Calculated properties

Crystal & Symmetry & Case & experiment & Functional & Remark & Result \\
\hline
GdCoC & P42/mmc & - & - & DFT-r2SCAN & - & magnetic moment 0.0 μB/atom \\
CsMgZnBO3Br2 & R3 & - & - & PBE0 & - & theoretical smallest direct gap 6.260 eV; shear modulus (Hill average) 13.25 GPa; Young's modulus (Hill average) 35.21 GPa; elastic constant C11 81.23 GPa; elastic constant C12 30.82 GPa; elastic constant C13 20.06 GPa \\
Sr$_{2}$Ag$_{2}$In & C2/c, no. 15 & - & - & DFT-r2SCAN & - & volume 28 Å³/atom \\
TaSi2 on Si(111), with segregated Ca & - & - & - & DFT-r2SCAN & - & interface energy 1.50 J/m² \\
calcium magnesium nitride & P$\bar{3}$m1, no. 164 & Co$_\text{Mg}$ defect, in the growth that favours it most & - & r2SCAN with HSE06 band edges & - & formation energy with Fermi level at valence band top (charge +2) -0.54 eV; formation energy with Fermi level at valence band top (charge 0) 1.05 eV; formation energy with Fermi level at valence band top (charge -1) 3.56 eV; formation energy with Fermi level at valence band top (charge -2) 7.20 eV \\
Zr$_{5}$Sn$_{3}$P & P6$_{3}$/mcm, no. 193 & V$_\text{Zr}^{0}$ defect, site 4d at 1/3 2/3 0, Zr-rich & - & DFT-r2SCAN & - & unrelaxed formation energy 2.84 eV; change of net moment 0.0 μB \\
WPt3Zn2 & P4/mmm & - & - & DFT-r2SCAN & - & unscreened plasma energy of free electrons 5.98 eV; least unscreened plasma energy over polarisations 5.74 eV; lowest plasmon 19.81 eV; plasmonic quality −ε1/ε2 at 633 nm 0.10; sunlight absorbed by an opaque piece 37 %; daylight through a 10 nm film 18 % \\
olivine Mn$_{2}$GeS$_{4}$ & - & at 600 K & - & DFT-r2SCAN & - & median free path (heat carriers) 16 nm; median speed (heat carriers) 2.6 km/s; median lifetime (heat carriers) 5.0 ps \\
Ag$_{2}$InGaS$_{4}$ & I$\bar{4}$, no. 82 & - & - & DFT-r2SCAN & - & elastic constant (C16) 0.2 GPa \\
amorphous 69.3Al$_{2}$O$_{3}$–24.6TiO$_{2}$–6.1La$_{2}$O$_{3}$ (mol%) & - & - & - & r2SCAN+rVV10 & a learned potential made the glass & harmonic heat capacity (100 K) 0.212 J/(g K); harmonic heat capacity (150 K) 0.362 J/(g K); harmonic heat capacity (200 K) 0.493 J/(g K); harmonic heat capacity (250 K) 0.599 J/(g K); harmonic heat capacity (300 K) 0.682 J/(g K); harmonic heat capacity (400 K) 0.795 J/(g K) \\
AgSbO(SeO3)2 & Cmcm & - & - & r2SCAN+rVV10 & - & hole mass (along a) 4.0 m_e; hole mass (along b) 5.1 m_e; hole mass (along c) 5.9 m_e \\
Pt$_{2}$CoPdNi$_{4}$Si$_{4}$ & Amm2, no. 38 & +1% biaxial strain in the (001) plane & - & DFT (LDA) & - & density of states within about 0.4 eV of the Fermi level 0.386 states/eV per atom \\
amorphous 73.4SiO$_{2}$–14.6B$_{2}$O$_{3}$–12P$_{2}$O$_{5}$ (mol%) & - & - & - & r2SCAN+rVV10 & a learned potential made the glass & harmonic heat capacity (500 K) 1.00 J/(g K); harmonic heat capacity (600 K) 1.08 J/(g K) \\
GaBP2 & P3m1 & -0.8% biaxial strain in the (11-20) plane & - & M08-HX & - & theoretical smallest direct gap 3.556 eV \\
NbS$_{4}$I & C2/c, no. 15 & - & - & DFT-HSE06 & - & theoretical band gap with spin-orbit coupling 0.00 eV \\
Ca2AuSb & Fm-3m & - & - & DFT-HSE06 & - & theoretical least direct gap 0.36 eV; theoretical band gap with spin-orbit coupling 0.08 eV; theoretical least direct gap with spin-orbit coupling 0.08 eV \\
TaPt3 & Pmmn & (011) surface & - & DFT-r2SCAN & - & work function 5.3 eV \\
Pd$_{2}$Te & P6$_{3}$/mmc, no. 194 & - & - & r2SCAN+SOC & - & density of states within about 0.2 eV of the Fermi level 0.587 states/eV per atom \\
RbTl2HoCl6 & R3 & - & - & r2SCAN+rVV10 shifted to the HSE06 gap & - & refractive index at 589 nm (across c) 1.85; refractive index at 589 nm (along c) 1.82 \\
In$_{3}$AlAs$_{2}$Sb$_{2}$ & Pmm2, no. 25 & +1% uniaxial strain along [010] & - & DFT-r2SCAN & - & energy relative to the unstrained cell 0.697 meV/atom; uniaxial stress, positive in tension 0.738 GPa \\
SrMoO$_{3}$(HAsO$_{4}$)·H$_{2}$O & C2/c, no. 15 & - & - & DFT-r2SCAN & - & energy above hull 44 meV/atom; cohesive energy 4.66 eV/atom; density 3.79 g/cm³ \\
B4 magnesium selenide & - & - & MgSe (zinc blende, F-43m): band gap = 4.05 eV (300 K) & LDA (VWN) & - & theoretical smallest direct gap 2.392 eV \\
K₂PrCl₅ & Pnma & - & - & r2SCAN+rVV10 & - & shear modulus 14 GPa; Young's modulus 34 GPa \\
zeta′-Au$_{5}$Sn & - & - & - & PBEsol with spin–orbit coupling & - & plasma energy 6.0 eV; root mean square Fermi speed 0.89 ×10⁶ m/s; states of both spins at Fermi level 0.31 per eV per atom; electron phonon coupling lambda 0.47; transport electron phonon coupling 0.50; phonon energy below which half of the transport coupling lies 6.2 meV \\
AgAuSb & F$\bar{4}$3m, no. 216 & - & - & DFT-r2SCAN & - & shear modulus 9.4 GPa; Young's modulus 27.4 GPa; Poisson ratio 0.45; density 10.4 g/cm³; hydrostatic bulk modulus 88.8 GPa; universal anisotropy index 0.87 \\
(20$\bar{1}$) alpha-triphosphorus pentanitride surface & C2/c, no. 15 & terminated by half a layer of P over P and N, from the bulk band edges & - & DFT-HSE06 & - & surface electron affinity 2.0 eV \\
cubic CdSe(110) on LiC(011) & - & - & - & r2SCAN+rVV10 & - & work of separation 0.438 J/m²; shortest distance across 2.31 Å; interface dipole 1.74 eV \\
MoPt$_{2}$Ni$_{2}$ & C2/m, no. 12 & - & - & DFT-HSE06 & - & lowest optical phonon at the zone centre (negative if imaginary) 146.0 cm⁻¹ \\
(100) Ti$_{2}$NbB$_{4}$ surface & Immm, no. 71 & 7.6 Å film & - & DFT-r2SCAN & - & surface energy 3.5 J/m2 \\
Cs$_{2}$Rb$_{2}$TeHI & Imm2, no. 44 & - & - & DFT-PBEsol & - & mean electronic relative permittivity 3.598; long-wavelength refractive index (mean over directions) 1.897 \\
FrPbI2Br & P4/mmm & - & - & r2SCAN+rVV10 & - & electrons per atom (filled shells, Pb 6s) 1.9; band centre from the valence band top (filled shells, Pb 6s) -7.44 eV; electrons per atom (filled shells, Pb 6p) 1.6; electrons per atom (filled shells, I 5p) 5.4; band centre from the valence band top (filled shells, I 5p) -2.05 eV; electrons per atom (filled shells, Br 4p) 5.5 \\
Si8Ge3C3Sn2 & Pm & - & - & DFT-r2SCAN & - & density of states within about 0.4 eV of the Fermi level 0.098 states/eV per atom \\